DFT results

Q: What does r2SCAN+rVV10 give for Bi₈Ga₁₅RhP₈ (C2, #5)?
A: The unit-cell volume is 1583 Å³ and the number of atoms in the cell is 64.

Task: estimate the HSE06 hybrid DFT result for Al₃PtW₂ (R3̄m, #166).
Answer: unit-cell volume (hexagonal axes, Z = 3) 262.2 Å³

Q: What does DFT (PBEsol) give for Bi₂GaScS₆ (Pm, #6)?
A: The unit-cell volume is 240.2 Å³ and the number of formula units Z is 1.

Q: What does rev-vdW-DF2 give for Pt₃Li₂B (P4₃32, #212)?
A: The unit-cell volume (Z = 4) is 315.4 Å³.

Q: What does r2SCAN meta-GGA give for Mo₆ZrO₂₀ (P1̄, #2)?
A: The unit-cell volume is 783.0 Å³ and the number of atoms in the cell is 54.

Q: What does r2SCAN+rVV10 give for SbTe₂ (P3̄m1, #164)?
A: The unit-cell volume (3 atoms) is 95.13 Å³.

Q: What does r2SCAN+U give for Mn₂CdSrO₆ (Pmn2₁, #31)?
A: The unit-cell volume (20 atoms) is 213.0 Å³.

Q: What does PET-OMat-S (machine-learned potential) give for Ir₅Ru₃ (Amm2, #38)?
A: The unit-cell volume is 227.8 Å³ and the number of formula units Z is 2.

Q: What does r2SCAN meta-GGA give for chalcopyrite MgGeSb₂?
A: The unit-cell volume (16 atoms) is 503.0 Å³.

Q: What does DFT (PBEsol) give for VNb₅CN₅ (P3m1, #156)?
A: The unit-cell volume is 124.8 Å³ and the number of formula units Z is 1.

Task: estimate the r2SCAN meta-GGA result for ScOsGa2 (P4/mmm).
Answer: unit-cell volume (4 atoms) 64.64 Å³ and volume per atom 16.16 Å³

Q: What does PET-OMat-S (machine-learned potential) give for Hg₃S₂Se (P31m, #157)?
A: The unit-cell volume is 339.1 Å³ and the number of formula units Z is 2.

Task: estimate the r2SCAN meta-GGA result for Ti₄CN (R3̄m, #166).
Answer: unit-cell volume (hexagonal axes) 230.9 Å³ and number of atoms in the cell 18

Q: What does r2SCAN meta-GGA give for Al₈MoTaTi₂ (Pm, #6)?
A: The unit-cell volume is 186.8 Å³ and the number of formula units Z is 1.

Q: What does r2SCAN+D3(BJ)-ATM give for Rh3Cu7 (C2/m)?
A: The unit-cell volume is 243.4 Å³ and the number of formula units Z is 2.

Task: estimate the revPBE result for WC-type TaC.
Answer: unit-cell volume 23.48 Å³ and number of atoms in the cell 2

Q: What does PET-MAD-S 1.6 (machine-learned potential) give for VNbSe₅ (P4/nmm, #129)?
A: The unit-cell volume (14 atoms) is 404.7 Å³.

Task: estimate the DFT (PBEsol) result for Ti6BSb2 (P-62m).
Answer: unit-cell volume 146.1 Å³, number of formula units Z 1 and volume per atom 16.23 Å³

Q: What does r2SCAN+rVV10 give for Al₄Pd₂Mn (R3̄m, #166) (remark: doubtful)?
A: The unit-cell volume (hexagonal axes) is 320.1 Å³ and the number of formula units Z is 3.

Task: estimate the DFT (PBEsol) result for CdSb (Fm3̄m, #225).
Answer: unit-cell volume (8 atoms) 205.4 Å³ and volume per atom 25.68 Å³

Task: estimate the r2SCAN meta-GGA result for rocksalt TbSe.
Answer: unit-cell volume 191.8 Å³ and number of atoms in the cell 8

Task: estimate the HSE06 hybrid DFT result for CaAs₂O₆ (C2/m, #12).
Answer: unit-cell volume (18 atoms) 271.9 Å³

Task: estimate the HSE06 hybrid DFT result for SrHgCu2As2 (P-3m1).
Answer: unit-cell volume (6 atoms) 120.2 Å³ and volume per atom 20.03 Å³

Q: What does r2SCAN meta-GGA give for MnNiCa₃O₆ (R3̄c, #167) (remark: not the ground state)?
A: The unit-cell volume (hexagonal axes) is 757.6 Å³ and the number of formula units Z is 6.